AlGaZn2 in No. 51 by DFT-r2SCAN => unit cell volume (8 atoms) 123.6 Å³
As2NbTa in No. 44 by DFT-PBEsol => volume of the conventional unit cell 136.9 Å³, number of atoms in the cell 8
Cl6HoNaRb2 in No. 87 by r2SCAN+rVV10 => unit cell volume (Z = 2) 571.6 Å³
BaCaH4 in P21/c by DFT-r2SCAN => volume of the conventional unit cell 365.5 Å³, number of formula units Z 4